DFT results

Compound; Space group; Theory; Result
ScHfP₂; No. 166; DFT (PBEsol); "unit cell volume (hexagonal axes) 211.9 Å³; number of formula units Z 3"
NiMn₅N₅; No. 129; DFT (r2SCAN); "unit cell volume (Z = 2) 207.0 Å³; volume per atom 9.410 Å³"
RbTl₃Pu₂Se₆; No. 12; r2SCAN+rVV10; "volume of the unit cell 731.0 Å³; number of atoms in the cell 24"
PtCu₃; No. 221; r2SCAN+rVV10; volume of the conventional unit cell (Z = 1) 49.36 Å³
alpha-sodium cobalt oxide; -; WC; unit cell volume (hexagonal axes, 12 atoms) 112.5 Å³
KBa₄Sb₃O; No. 140; r2SCAN+rVV10; unit-cell volume (Z = 4) 1293 Å³
NbCu₄; No. 87; TM; "volume of the unit cell 126.6 Å³; number of formula units Z 2; volume per atom 12.66 Å³"
Li₆₃Al₈N₈; No. 156; DFT (r2SCAN); "volume of the unit cell 1480 Å³; number of atoms in the cell 79"
ordered InP₀.₂As₀.₈; No. 119; DFT (PBEsol); "cell volume 553.2 Å³; number of atoms in the cell 20; volume per atom 27.66 Å³"
Zn2Ge2TeSe; Pm; WC; "unit-cell volume 123.7 Å³; number of formula units Z 1; volume per atom 20.62 Å³"
CuPt-ordered InGaP₂; No. 160; r2SCAN+rVV10; "cell volume (hexagonal axes) 273.0 Å³; number of formula units Z 3"
GeHf₃O₈; No. 115; DFT (PBEsol); "unit-cell volume (12 atoms) 328.0 Å³; volume per atom 27.33 Å³"
N-phase sodium niobium oxide; -; DFT (PBEsol); cell volume (hexagonal axes, 30 atoms) 357.6 Å³
Ge₃O₅; No. 14; DFT (r2SCAN); "conventional cell volume 352.0 Å³; number of formula units Z 4"
LaNi₄Ga; No. 65; PET-OMat-S (machine-learned potential); unit cell volume (Z = 2) 178.2 Å³
Cs₂RuH₈; No. 15; DFT (r2SCAN); cell volume V (44 atoms) 680.2 Å³